{"formula": "LaScZn2", "sg": "P4/mmm", "xc": "PET-OMAD-S (machine-learned potential)", "conventional cell volume [Å³]": 84.40, "number of formula units Z": 1, "volume per atom [Å³]": 21.10}
{"formula": "cadmium mercury zinc telluride (Cd3Hg2ZnTe6)", "sg": "P3m1", "xc": "hybrid DFT (HSE06)", "conventional cell volume [Å³]": 411.1, "number of atoms in the cell": 12}
{"formula": "magnesium nickel iridium oxide (MgNi2IrO6)", "sg": "R3", "xc": "r²SCAN+U", "unit cell volume (hexagonal axes) [Å³]": 305.4, "number of atoms in the cell": 30}
{"formula": "ZrTiO4", "sg": "P-4m2", "xc": "DFT (PBE)", "cell volume V [Å³]": 65.18, "number of atoms in the cell": 6}